Simulation summary

Crystal; Space group; System; Theory; Remark; Result
Zr₂Ni₃Si; P6₃/mmc; -; DFT (r2SCAN); -; "L* value 81; CIELAB red-green coordinate a* -1; yellowness (b*) 3; metric chroma C*ab 3"
CaCuSb; P6₃/mmc; Cu self-interstitial; r2SCAN with HSE06 band edges; -; "(+/0) thermodynamic transition level above the valence band edge 0.28 eV; (+/0) thermodynamic transition level below the conduction band edge 0.01 eV"
ScPd₂InGa₂; P-3m1; -; DFT (r2SCAN); -; "number of electrons in occupied 5p states per In atom 2.0; EF-referenced center of mass of the occupied In 5p partial DOS -3.76 eV; number of electrons in occupied 4s states per Ga atom 1.2; EF-referenced center of mass of the occupied Ga 4s partial DOS -6.73 eV; number of electrons in occupied 4p states per Ga atom 2.2; EF-referenced center of mass of the occupied Ga 4p partial DOS -3.35 eV"
WGe2; Pnma; (001) surface, ending in Ge over Ge; DFT (r2SCAN); -; surface energy 1.88 J/m²
Ba₃Al₂N₄; Pnna; -; DFT (r2SCAN); -; "vibrational free energy at 50 K 58 meV atom⁻¹; vibrational free energy at 100 K 55 meV atom⁻¹; vibrational free energy at 200 K 41 meV atom⁻¹; vibrational free energy at 298 K 19 meV atom⁻¹; vibrational free energy at 600 K -86 meV atom⁻¹; vibrational free energy at 1000 K -281 meV atom⁻¹"
P4/nmm CaHI(001) on Fdd2 Au2O3(110); -; -; r2SCAN+rVV10 with HSE06 band edges; -; "valence band step from Au₂O₃ to CaHI 0.57 eV; conduction band step from Au₂O₃ to CaHI 1.99 eV"
K₂PtCl₆ (100) (Fm-3m)/IrF₃ (10-11) (R-3c); -; -; r2SCAN+rVV10 with HSE06 band edges; -; "valence band step from IrF₃ to K₂PtCl₆ -0.920 eV; conduction band step from IrF₃ to K₂PtCl₆ -1.23 eV"
LiScAgIn; F-43m; -; DFT (r2SCAN); -; ΔHf -0.41 eV per atom
Ba₂HfS₄; I4/mmm; -; HSE06+D3; -; "calculated direct gap Eg^dir 1.68 eV; ρ 5.21 g/cc; decomposition energy ΔEd (compound minus competing phases) 17 meV atom⁻¹"
In0.125Al0.875As/In0.9375Al0.0625As on InP(001); -; -; HSE06 + spin-orbit coupling; -; "conduction band step from In₀.₁₂₅Al₀.₈₇₅As to In₀.₉₃₇₅Al₀.₀₆₂₅As -0.798 eV; valence band step from In₀.₉₃₇₅Al₀.₀₆₂₅As to In₀.₁₂₅Al₀.₈₇₅As -0.416 eV; calculated bandgap of In₀.₁₂₅Al₀.₈₇₅As 1.679 eV; calculated bandgap of In₀.₉₃₇₅Al₀.₀₆₂₅As 0.465 eV"
CuRh₅S₈; F-43m; -; DFT (r2SCAN); -; principal component of the electric field gradient at the copper site 0.03 ×10²¹ V/m²
Ti4Pd5; P63/mcm; -; DFT (r2SCAN); -; "dNN(Ti–Pd) 2.57 Å; nearest-neighbour spacing d(Pd–Pd) 2.71 Å; nearest-neighbour spacing d(Ti–Ti) 2.71 Å"
ZnInAlTe₄; I-4; -; r2SCAN+rVV10; -; "E above hull 0.0 meV atom⁻¹; E_coh per atom 3.10 eV per atom; ρ 5.31 g/cc; E_form (SOC) -0.504 eV per atom"
tin(II) oxide carbodiimide; Pccn; S substitutional on N; r2SCAN with HSE06 band edges; further charges may be stable; "(+/-) thermodynamic transition level above the valence band edge 1.13 eV; (+/-) thermodynamic transition level below the conduction band edge 0.86 eV"
Zr₉Mo₄O₃; P6₃/mmc; -; DFT (r2SCAN); -; "relative change in cell parameter a (%) for a relative volume change of 1% 0.37; percentage change in lattice constant c for a volume change of 1% 0.26"
Hf2N2O; P21/m; (010) surface, 5.1 Å film; DFT (r2SCAN); -; calculated minimum direct band gap 1.605 eV